compound, symmetry, case, functional, formation enthalpy [eV atom⁻¹]
IrCu intermetallic, "P4/mmm, No. 123", no spin, PBE, 0.03
GePS, "C2, No. 5", -, r²SCAN+rVV10, -0.22